Computed values

Crystal & Symmetry & Case & Method & Remark & TS energy for N$_2$ bond scission calculated with the r2SCAN meta-GGA [eV] \\
\hline
PrPaC$_2$ & R$\bar{3}$m, rhombohedral & (10$\bar{1}$4) slab & r2SCAN meta-GGA & on (10−14), next to C, Pa and Pr, at a higher saddle than the lowest, with the bond at 1.87 Å & 0.40 \\